The point defect N_Zn in orthorhombic zinc germanium dinitride was studied in r2SCAN with HSE06 band edges, where its E_ZPL (hole capture, initial charge 0) equals 1.67 eV, its d_FC (hole capture, initial charge state 0) equals 0.63 eV, its average vibrational quantum for hole capture by a center of charge 0 equals 59 meV, its lower limit on the Huang–Rhys factor for hole capture by a center of charge 0 equals 10.7, its classical activation barrier to radiationless hole capture at a centre of charge 0 equals 0.43 eV and its luminescence band maximum for radiative capture of a hole by the defect with charge 0 equals 1.04 eV.
gadolinium disilicate (Gd2Si2O7) in C2/m, #12 was studied in r2SCAN and HSE06, where its optical dielectric constant equals 3.03, its ionic contribution to the dielectric constant equals 6.07, its optical index n equals 1.74, its birefringence magnitude equals 0.068, its sub-gap reflectivity R equals 0.073 and its electronic polarizability α_e equals 14.3 Å³ per formula unit.
Within PBE0, rubidium hexafluorozirconate (Rb2ZrF6) in P-3m1, #164 (remark: without LO-TO splitting) is found to have an ω_max(Γ) of 579 cm-1.
InAu2Mg3 in Pmc2_1, #26 was studied in TM (remark: doubtful: it includes the strain energy of another functional's geometry), where its ΔH_f equals -0.35 eV atom⁻¹.
Bi2Sr4O in I4mm, #107 was studied in GW (G₀W₀@r2SCAN), where its calculated E_g (direct) equals 2.03 eV, its Z(VBM) equals 0.78, its Z factor at the conduction band edge equals 0.78, its calculated E_g^SOC equals 1.41 eV and its calculated E_g^dir (with SOC) equals 1.52 eV.
Cu2Ge3O8 in C2/m was studied in DFT (r2SCAN), where its second-order elastic constant C44 equals 92.1 GPa, its second-order elastic constant C55 equals 79.0 GPa, its second-order elastic constant C66 equals 49.4 GPa, its second-order elastic constant C15 equals 30.2 GPa, its second-order elastic constant C25 equals 7.1 GPa and its second-order elastic constant C35 equals -38.3 GPa.
Pd2CaB in P6_222, #180 was studied in DFT (r2SCAN), where its hyperbolic bandwidth equals 0.00 eV and its interband ε_2 averaged over 800–2500 nm equals 32.
Within r2SCAN+rVV10, CuSO4·5H2O in P-1 is found to have an energy above hull (E_hull) of 0.0 meV per atom, a cohesive energy of 3.82 eV atom⁻¹ and a crystal density of 2.39 g/cc. In experiments on it, the density is 2.2 g/cm³.
Within r2SCAN+rVV10 shifted to the HSE06 gap, Pt2KTe3 in R-3m, #166 is found to have a calculated absorption threshold measured from the band-gap energy of 0.03 eV, an E_onset (direct absorption, α = 10/μm) of 1.62 eV, a direct absorption coefficient at 589 nm of 33 per μm and a theoretical maximum power conversion efficiency of a 0.5 μm thick solar cell from direct absorption of 26.3 %.
Within r2SCAN+rVV10, Nb6YKCl18 in R3, #146 is found to have a net spin moment of 0.00 μB per atom.
Zr2Sb in P-62m, #189 was studied in DFT (r2SCAN), where its density of states at the Fermi energy including spin-orbit interaction equals 0.95 per eV per atom.
Within AM05, NiCuPt10 in Imm2, #44 is found to have a net spin moment of 0.00 μB per atom.